Simulation summary

PBEsol run on K1 Nb2 O6 Rb1 in Amm2 finished: unit-cell volume = 261.8 Å³, number of formula units Z = 2
r2SCAN-L run on Au1 Co1 Ru2 in P4/mmm (remark: doubtful) finished: unit-cell volume = 56.23 Å³, number of atoms in the cell = 4
r2SCANh run on Ge15 Mo1 O48 Sr16 in Fm-3m finished: unit-cell volume = 3523 Å³, number of atoms in the cell = 320
r2SCAN run on PtNiSi4 in R-3m finished: unit-cell volume (hexagonal axes, Z = 3) = 262.4 Å³
r2SCAN+D4 run on Au1 Ge1 Sc1 in Pnma finished: unit-cell volume (Z = 4) = 215.9 Å³, volume per atom = 17.99 Å³
HISS run on MgCd2Ni2O5 in Cm finished: unit-cell volume = 248.7 Å³, number of atoms in the cell = 20
LDA run on cesium iodide in Fm-3m finished: unit-cell volume (8 atoms) = 410.3 Å³, volume per atom = 51.29 Å³
PET-OMat-S (machine-learned potential) run on Ga1 In11 La2 Li2 in Fmm2 finished: unit-cell volume = 1614 Å³, number of formula units Z = 4
r2SCAN run on BaSn2O5 in C2/m finished: unit-cell volume = 709.9 Å³, number of atoms in the cell = 48
PBEsol run on Ga3AlSb4 in P3m1 finished: unit-cell volume = 228.7 Å³, number of formula units Z = 1
SevenNet-0 (machine-learned potential) run on fcc gold finished: unit-cell volume = 72.58 Å³, number of atoms in the cell = 4
rev-vdW-DF2 run on Ag1 Ca1 I1 Te1 in C2/m finished: unit-cell volume (16 atoms) = 515.2 Å³
r2SCAN+rVV10 run on Ba3 Cu2 Si4 in P-62m finished: unit-cell volume (9 atoms) = 224.0 Å³, volume per atom = 24.89 Å³
SCAN run on Al3 Ca3 Cu1 Si2 in P-62m finished: unit-cell volume = 177.3 Å³, number of atoms in the cell = 9
SevenNet-l3i5 (machine-learned potential) run on Ag1 B2 F8 Pt1 in P-3m1 finished: unit-cell volume (Z = 1) = 172.2 Å³
LDA run on TiAl2 in Fm-3m finished: unit-cell volume = 229.8 Å³, number of atoms in the cell = 12
LDA run on iron diantimonide in I4/mcm finished: unit-cell volume = 230.6 Å³, number of formula units Z = 4
LDA run on Ca2 Ge1 N4 Ti1 in I-4 finished: unit-cell volume = 212.2 Å³, number of atoms in the cell = 16
GFN1-xTB (tight binding) run on C1 Si4 Sn3 in P-4m2 finished: unit-cell volume = 175.0 Å³, number of atoms in the cell = 8
r2SCAN+D3(BJ)-ATM run on Au2 F8 Sn1 in P-1 finished: unit-cell volume = 160.6 Å³, number of atoms in the cell = 11, volume per atom = 14.60 Å³
r2SCAN+D3(BJ)-ATM run on Ba4 Pt1 in Pm-3m finished: unit-cell volume (Z = 1) = 254.5 Å³
PBE run on double perovskite Sr2HoRuO6 finished: unit-cell volume (Z = 2) = 277.6 Å³, volume per atom = 13.88 Å³
r2SCAN+rVV10 run on zinc-blende gallium bismuthide finished: unit-cell volume (8 atoms) = 252.2 Å³
MACE-MPA-0 (machine-learned potential) run on Cu1 Zr1 in Cmmm (remark: doubtful: it relaxed to a cell whose proportions differ from the given one's by over 8%) finished: unit-cell volume = 139.9 Å³, number of atoms in the cell = 8
r2SCAN run on Ba5 Ta8 Te9 in Cmmm finished: unit-cell volume = 1377 Å³, number of formula units Z = 2
r2SCAN+rVV10 run on BiGeTe3 in Cmc21 finished: unit-cell volume (40 atoms) = 1368 Å³, volume per atom = 34.21 Å³
r2SCAN run on Al3 Nb2 Sc1 in Cmmm finished: unit-cell volume (12 atoms) = 208.3 Å³
r2SCAN+rVV10 run on breyite (calcium metasilicate) in P-1 finished: unit-cell volume (30 atoms) = 370.5 Å³
r2SCAN+U run on K1 O5 Sc1 V3 in Pm finished: unit-cell volume (40 atoms) = 458.4 Å³
r2SCAN+rVV10 run on Dy1 Na1 S2 in R-3m finished: unit-cell volume (hexagonal axes) = 266.4 Å³, number of atoms in the cell = 12
MACE-MPA-0 (machine-learned potential) run on O3 Sr1 Ta1 in R-3m finished: unit-cell volume (hexagonal axes) = 200.9 Å³, number of formula units Z = 3, volume per atom = 13.40 Å³
r2SCAN+rVV10 run on MgAuIn in F-43m finished: unit-cell volume (12 atoms) = 265.1 Å³